compound & symmetry & theory & result \\
\hline
Ba₃ZrTi₂O₉ & Amm2, orthorhombic & PET-OMAD-S (machine-learned potential) & unit cell volume 397.3 Å³; number of formula units Z 2 \\
TaBiV₂O₁₀ & Pm, monoclinic & CHGNet 0.3.0 (machine-learned potential) & unit cell volume (Z = 1) 200.9 Å³ \\